DFT results

Formula; Space group; Method; Remark; Result
GaAl2P2N; Imm2; LAK; -; "volume of the conventional unit cell 205.5 Å³; number of formula units Z 2; volume per atom 17.12 Å³"
TaPd intermetallic; P4/nmm; EAM (force field); doubtful: it relaxed to a cell whose proportions differ from the given one's by over 8%; "volume of the conventional unit cell 68.57 Å³; number of atoms in the cell 4"
B1 CsBr; -; PET-OMat-S (machine-learned potential); -; "volume of the conventional unit cell 404.8 Å³; number of atoms in the cell 8; volume per atom 50.60 Å³"
SrGa2O4 (strontium gallium oxide); Pnma; SevenNet-0 (machine-learned potential); -; "volume of the conventional unit cell 320.4 Å³; number of formula units Z 4"
Cu2AgAuGa4O8; C2/m; DFT (PBEsol); -; "volume of the conventional unit cell 364.9 Å³; number of formula units Z 2; volume per atom 11.40 Å³"
Al4As3N; P-43m; DFT-LDA; -; volume of the conventional unit cell (8 atoms) 148.1 Å³
Zr2TiSiO8; Cmmm; MACE-MPA-0 (machine-learned potential); -; volume of the conventional unit cell (Z = 2) 269.8 Å³
SrO4 (strontium oxide); P2/m; rev-vdW-DF2; -; volume of the conventional unit cell (5 atoms) 74.23 Å³
distorted infinite-layer CaFeO2; -; r2SCAN+U+rVV10; -; volume of the conventional unit cell (8 atoms) 101.0 Å³
HoIn intermetallic; Pm-3m; r2SCAN meta-GGA; -; "volume of the conventional unit cell 51.50 Å³; number of formula units Z 1; volume per atom 25.75 Å³"
Ba2Au3Ga intermetallic; Pmm2; PET-OMat-S (machine-learned potential); -; "volume of the conventional unit cell 174.8 Å³; number of atoms in the cell 6; volume per atom 29.13 Å³"
LaPtAl intermetallic; Pnma; r2SCAN meta-GGA; -; "volume of the conventional unit cell 261.2 Å³; number of atoms in the cell 12; volume per atom 21.77 Å³"
CoGe (cobalt germanide); P6/mmm; r2SCAN meta-GGA; -; "volume of the conventional unit cell 80.79 Å³; number of formula units Z 3; volume per atom 13.46 Å³"
Mo2SSe3; Pmn21; GFN1-xTB (tight binding); doubtful: it relaxed to a cell whose proportions differ from the given one's by over 8%; "volume of the conventional unit cell 235.6 Å³; number of formula units Z 2"
AmMoO4Br; P-1; r2SCAN meta-GGA; -; "volume of the conventional unit cell 523.3 Å³; number of formula units Z 4"
ZrPt8 intermetallic; I4/mmm; HSE03; -; "volume of the conventional unit cell 280.8 Å³; number of formula units Z 2"
rutile VO2; P42/mnm; DFT (PBEsol); -; "volume of the conventional unit cell 57.84 Å³; number of atoms in the cell 6; volume per atom 9.639 Å³"
Y7PdBr12 (yttrium palladium bromide); R-3; r2SCAN+rVV10; -; "volume of the conventional unit cell (hexagonal axes) 1823 Å³; number of atoms in the cell 60; volume per atom 30.38 Å³"
WRu2 intermetallic; Fd-3m; r2SCAN meta-GGA; -; "volume of the conventional unit cell (24 atoms) 351.2 Å³; volume per atom 14.63 Å³"
antifluorite K2Se; -; revTPSS; -; "volume of the conventional unit cell 462.0 Å³; number of atoms in the cell 12"
CuPt-ordered Ga0.5In0.5Sb; R3m; SevenNet-l3i5 (machine-learned potential); -; "volume of the conventional unit cell (hexagonal axes) 399.8 Å³; number of atoms in the cell 12"
body-centered cubic Ti; -; PET-MAD-S 1.6 (machine-learned potential); -; "volume of the conventional unit cell (2 atoms) 34.64 Å³; volume per atom 17.32 Å³"
willemite-II Si3N4; I-43d; PBE+D3(BJ); -; "volume of the conventional unit cell (28 atoms) 268.2 Å³; volume per atom 9.578 Å³"
Ag4AsF; R-3m; DFT (PBEsol); -; "volume of the conventional unit cell (hexagonal axes) 299.0 Å³; number of atoms in the cell 18"
TeSe; C2; DFT (PBE); -; "volume of the conventional unit cell 378.9 Å³; number of formula units Z 6"
cubic GaMo4Se8; -; r2SCAN meta-GGA; -; "volume of the conventional unit cell (Z = 4) 1077 Å³; volume per atom 20.72 Å³"
PaOF2; P63/mmc; r2SCAN meta-GGA; -; volume of the conventional unit cell (Z = 2) 100.8 Å³
Fe2GeSi; P-6m2; MACE-MPA-0 (machine-learned potential); -; "volume of the conventional unit cell 162.2 Å³; number of formula units Z 3; volume per atom 13.52 Å³"
CdAsI; P21/m; rVV10; -; "volume of the conventional unit cell 208.3 Å³; number of formula units Z 2"
Y2Sc3In2N7 (yttrium scandium indium nitride); R3m; PET-OMat-S+D3(BJ) (machine-learned potential); -; "volume of the conventional unit cell (hexagonal axes) 526.3 Å³; number of formula units Z 3"
Sr2ZrPbO6 (strontium zirconium lead oxide); Pmma; DFT (PBEsol); -; "volume of the conventional unit cell 283.3 Å³; number of formula units Z 2"
NaCo4Al2As2 (sodium cobalt aluminum arsenide); P4/mmm; r2SCAN meta-GGA; -; volume of the conventional unit cell (Z = 1) 123.4 Å³